L12 Al3Hf / PET-OMAD-S (machine-learned potential) / cell volume 66.74 Å³ / number of formula units Z 1
Pt4Si in I4/m / r²SCAN / unit cell volume 148.3 Å³ / number of formula units Z 2
CsRbLi4AsP in Pmm2 / rSCAN / conventional cell volume 202.6 Å³ / number of atoms in the cell 8 / volume per atom 25.33 Å³
orthorhombic Pt4La3Ge4 in Immm / r²SCAN / conventional cell volume (Z = 2) 449.9 Å³
monoclinic Cu3Ag2 in C2/m / HSE / cell volume 145.1 Å³ / number of formula units Z 2
marcasite-type RuN2 / GGA-PBEsol / unit cell volume (6 atoms) 52.74 Å³
tetragonal W2PuNaO8 in I-4 / r²SCAN / unit cell volume (24 atoms) 319.4 Å³ / volume per atom 13.31 Å³
RbNaS in P-6m2 / MS2 / unit cell volume (Z = 1) 88.90 Å³